Computed values

BaGeP₂ [I4̄2d]; SevenNet-0 (machine-learned potential); unit cell volume: 419.2 Å³; number of atoms in the cell: 16
YKTe₄ [P4/nbm]; DFT (LDA); cell volume (12 atoms): 383.2 Å³; volume per atom: 31.93 Å³
GaAl4Sb5 [I-4m2]; DFT-HSE06; volume of the unit cell (20 atoms): 585.8 Å³
NiS₂ [R3̄m]; r²SCAN+rVV10; conventional cell volume (hexagonal axes, Z = 3): 167.1 Å³
SnPd₃ [Fm3̄m]; MACE-MPA-0 (machine-learned potential); unit cell volume: 264.9 Å³; number of atoms in the cell: 16
Ga5As4Sb [Imm2]; DFT-PBEsol; volume of the conventional unit cell: 475.2 Å³; number of atoms in the cell: 20
Mn₂VZrHf₂Si₄ [Cm]; DFT-r2SCAN; unit-cell volume: 304.2 Å³; number of formula units Z: 2
V₂Ta₂Sr₅O₁₅ [P3̄m1]; PBE+U; unit cell volume (24 atoms): 311.5 Å³
Ca₈H₂As₄O [I4/mmm]; DFT-r2SCAN; volume of the unit cell: 638.4 Å³; number of atoms in the cell: 30
CdZnS2 [I-42d]; DFT-PBEsol; unit-cell volume (16 atoms): 348.1 Å³
MnBGe [P2₁/m]; PET-OMat-S (machine-learned potential); unit-cell volume: 65.76 Å³; number of atoms in the cell: 6
AlGaIr₄Mn₂ [P4/mmm]; DFT-HSE06; unit cell volume: 110.9 Å³; number of atoms in the cell: 8; volume per atom: 13.86 Å³
DyMn2SiC [Cmcm]; DFT-r2SCAN; unit cell volume (Z = 4): 280.0 Å³
Bi₂Te₂S [R3m]; rev-vdW-DF2; unit-cell volume (hexagonal axes): 484.0 Å³; number of atoms in the cell: 15; volume per atom: 32.27 Å³
In₂₄MnSi₂₃O₇₂ [P312]; DFT-r2SCAN; unit-cell volume: 1607 Å³; number of atoms in the cell: 120
KCsS₃ [Cmc2₁]; DFT-PBE; cell volume V (20 atoms): 650.9 Å³
defect chalcopyrite Al₂HgS₄; DFT-r2SCAN; unit cell volume: 319.1 Å³; number of formula units Z: 2
SnSe [Pnma]; PET-OMAD-S (machine-learned potential); unit cell volume (Z = 4): 205.0 Å³; volume per atom: 25.63 Å³
AgLi4NBr2 [R-3m]; PBE0-1/3; unit cell volume (hexagonal axes): 388.5 Å³; number of formula units Z: 3
SnGe₅N₈ [R3̄m]; DFT-r2SCAN; unit cell volume (hexagonal axes): 440.6 Å³; number of formula units Z: 3
CoV₂ScH₆ [Amm2]; PET-OMat-S (machine-learned potential); unit cell volume (Z = 2): 151.7 Å³
baddeleyite-type HfO₂; r²SCAN+rVV10; cell volume V: 137.0 Å³; number of formula units Z: 4; volume per atom: 11.42 Å³
ZnRu₄Ni₂Hf [Amm2]; DFT-PBEsol; unit cell volume: 215.4 Å³; number of formula units Z: 2; volume per atom: 13.46 Å³
NiScBa₃O₆ [R3̄c]; PBE+U; unit cell volume (hexagonal axes): 1022 Å³; number of formula units Z: 6